When PbInRh4Sm2 [P4/mmm] is calculated with GGA-PBE (remark: 4f moments left out), the net magnetic moment is 0.00 μB per formula unit. When Pd2V [Immm] is calculated with r²SCAN, the net magnetic moment is 0.00 μB per formula unit. We ran r2SCAN+D4 on HgICl [Cmcm] and found that its net magnetic moment is 0.00 μB per formula unit. When InTl2LiF6 [Fm-3m] is calculated with HSE, the net magnetic moment is 0.00 μB per formula unit. We ran GGA-PBE on BaNbO2N [P3121] and found that its net magnetic moment is 0.00 μB per formula unit. When W7RuS16 [Amm2] is calculated with rev-vdW-DF2, the net magnetic moment is 0.00 μB per formula unit. We ran r2SCAN+SOC on Cr2La2O3Te2 [I4/mmm] (remark: not the ground state) and found that its net magnetic moment is 8.00 μB per formula unit. We ran GGA-PBEsol on MgMn4S6 [R-3] and found that its net magnetic moment is 0.39 μB per formula unit. When AuCo2Fe2Ti [Imm2] is calculated with MVS (remark: doubtful; another spin order may be lower), the net magnetic moment is 7.32 μB per formula unit. We ran r2SCANh on AlGa15N16 [P3m1] and found that its net magnetic moment is 0.00 μB per formula unit. We ran DFT-LDA on MoSnO4 [I41md] and found that its net magnetic moment is 1.77 μB per formula unit. We ran r2SCAN+rVV10 on NaCaC9 [P-3m1] and found that its net magnetic moment is 0.00 μB per formula unit. When NdGaGe2O7 [P21/c] is calculated with r2SCAN+rVV10 (remark: 4f moments left out), the net magnetic moment is 0.00 μB per formula unit. We ran GGA-PBEsol on Sn2Co2Ni [P-6m2] (remark: not the ground state) and found that its net magnetic moment is 1.95 μB per formula unit. We ran r²SCAN on AlCsH2 [Cmcm] and found that its net magnetic moment is 0.00 μB per formula unit. We ran HSE06+D3 on SbTeI [Pnma] and found that its net magnetic moment is 0.00 μB per formula unit.